Simulation summary

r2SCAN+rVV10 predicts that RbLiRuCl₆ (#149) has an E above hull of 63 meV/atom, a cohesion energy of 3.31 eV atom⁻¹ and a density of 2.72 g/cm3.
r2SCAN+rVV10 gives Ba2HgAsP (Cmc21) an E above hull of 4 meV/atom, a cohesion energy of 3.42 eV atom⁻¹, a density of 6.19 g/cm3 and a formation energy E_f calculated with spin–orbit coupling (SOC) of -1.070 eV atom⁻¹.
r2SCAN predicts that SrSc₂F₈ (#12) has an E above hull of 13 meV/atom, a cohesion energy of 5.79 eV atom⁻¹ and a density of 4.31 g/cm3.
r2SCAN gives GeSi₃O₈ (#154) an E above hull of 22 meV/atom, a cohesion energy of 6.08 eV atom⁻¹ and a density of 3.07 g/cm3.
r2SCAN+U gives K₂MgCoF₆ (#123) an E above hull of 2 meV/atom and a density of 3.51 g/cm3.
r2SCAN predicts that LiPuF₄ (#88) has an E above hull of 46 meV/atom, a cohesion energy of 5.20 eV atom⁻¹, a density of 6.86 g/cm3 and a formation energy E_f calculated with spin–orbit coupling (SOC) of -3.785 eV atom⁻¹.
r2SCAN predicts that InV₆Se₈ (#2) has an E above hull of 53 meV/atom, a cohesion energy of 4.33 eV atom⁻¹ and a density of 5.76 g/cm3.
r2SCAN gives Ag₃Mg₂F₇ (#139) an E above hull of 28 meV/atom, a cohesion energy of 3.99 eV atom⁻¹ and a density of 5.52 g/cm3.